Calculated properties

TiTaC (P3m1, trigonal) was studied in LDA, where its density of states within about 0.2 eV of the Fermi level equals 0.992 states/eV per atom and its mean Fermi velocity equals 2.641 10⁵ m/s.